Calculated properties

rMS-RPBEl gives orthorhombic ZnPt2In intermetallic (space group Pmm2) a density of states within about 0.2 eV of the Fermi level of 0.265 states/eV per atom and a mean Fermi velocity of 10.62 10⁵ m/s. PBEsol predicts that ZrWVN2 (space group Cc) has a formation energy of -1.01 eV/atom.